monoclinic GaAl3PSb3 (space group Pm) was studied in DFT (r2SCAN), where its softest optical mode frequency at q = 0 (negative if unstable) equals 62.83 cm⁻¹, its direction-averaged CLTE at 300 K equals 5.195 ppm/°C, its heat-capacity-weighted average of the mode Grüneisen parameters at 300 K equals 0.689, its C_p(300 K) equals 180.88 J/(mol K) and its third-law entropy at 298.15 K equals 243.28 J/(mol K).
Ba2ZrPtO6 (space group Fm-3m) was studied in DFT (r2SCAN), where its softest optical mode frequency at q = 0 (negative if unstable) equals 117.9 cm⁻¹, its direction-averaged CLTE at 300 K equals 6.886 ppm/°C, its heat-capacity-weighted average of the mode Grüneisen parameters at 300 K equals 1.494, its C_p(300 K) equals 203.6 J/(mol K) and its third-law entropy at 298.15 K equals 228.6 J/(mol K).
Within PBEsol+DMFT, the (110) Heusler Rh2NiSn surface (8.6 Å film) is found to have an electronic specific-heat coefficient γ of 32.620 mJ/(mol K²).
Within DFT (r2SCAN), orthorhombic Sr4Pt3Ga (space group Pmm2) is found to have an energy above the ground-state hull of 45 meV atom⁻¹, an E_coh of 4.20 eV per atom, a density of states at the Fermi energy of 0.36 per eV per atom, a γ_band of 6.72 mJ/(mol K²), a calculated density of 7.52 g/cm3 and a formation energy with SOC of -0.773 eV per atom.
Within r²SCAN+U, quasi-harmonic to first order, at constant pressure, with the electrons' part, if any, Er2Mo2O7 (space group P1) is found to have a C_P (r²SCAN+U, T = 300 K) of 214 J/(mol K).
amorphous lanthanum silicon titanium oxide (Si/(La+Si+Ti) = 0.35, Ti/(La+Si+Ti) = 0.19) was studied in r²SCAN+rVV10 (remark: a learned potential made the glass), where its vibrational entropy at 300 K equals 2.39 k_B per atom and its phonon zero-point energy equals 75.6 meV atom⁻¹.
Within r²SCAN+rVV10, C8H12FeK2N12 (space group R-3) is found to have a C_V at 50 K of 130 J/(mol K), a C_V at 100 K of 231 J/(mol K), a C_V at 200 K of 368 J/(mol K), a C_V at 298 K of 458 J/(mol K), a C_V at 600 K of 609 J/(mol K) and a C_V at 1000 K of 707 J/(mol K).
Within PBEsol+DMFT, cubic MgCoIrSn (space group F-43m) (-1.5% biaxial strain in the (110) plane) is found to have an electronic specific-heat coefficient γ of 10.808 mJ/(mol K²).
Within PBEsol+DMFT, the (100) tetragonal ZrPd3 surface (space group I4/mmm) (7.9 Å film) is found to have an electronic specific-heat coefficient γ of 2.884 mJ/(mol K²).
rhombohedral Sc2CSb (space group R-3m) was studied in DFT (r2SCAN), where its energy above the ground-state hull equals 18 meV atom⁻¹, its E_coh equals 5.41 eV per atom, its density of states at the Fermi energy equals 0.27 per eV per atom, its γ_band equals 2.52 mJ/(mol K²), its calculated density equals 5.14 g/cm3 and its formation energy with SOC equals -0.859 eV per atom.
Within PBEsol+DMFT, orthorhombic BaAlNiGe2 (space group F222) is found to have an electronic specific-heat coefficient γ of 4.640 mJ/(mol K²).
Within r²SCAN+rVV10, triclinic C6H12MnN8O4 (space group P-1) is found to have a C_V at 50 K of 71 J/(mol K), a C_V at 100 K of 155 J/(mol K), a C_V at 200 K of 264 J/(mol K), a C_V at 298 K of 347 J/(mol K), a C_V at 600 K of 508 J/(mol K) and a C_V at 1000 K of 617 J/(mol K).